Simulation summary

Formula & Space group & Case & Functional & Frequency below which heat is carried in 100 nm grains (50%) [cm-1] & Frequency below which heat is carried in 100 nm grains (90%) [cm-1] \\
\hline
calcite-type VBO₃ & R-3c & absolute temperature 600 K & r2SCAN+U & 171 & 316 \\
MgZnTe2 & Cm & at 300 K & r2SCAN+rVV10 & 48 & 87 \\
rhombohedral Cm₆HfO₁₂ & R-3 & absolute temperature 300 K & DFT-r2SCAN & 55 & 127 \\
monoclinic SrRuO₃ & P2₁/m & absolute temperature 600 K & DFT-r2SCAN & 96 & 285 \\
Ba4Sn3O10 & I4/mmm & at 300 K & DFT-r2SCAN & 92 & 296 \\
orthorhombic Rb₂TiP₂ & Ibam & absolute temperature 600 K & r2SCAN+rVV10 & 81 & 356 \\
hexagonal KSnSb & P6₃mc & absolute temperature 300 K & r2SCAN+rVV10 & 39 & 66 \\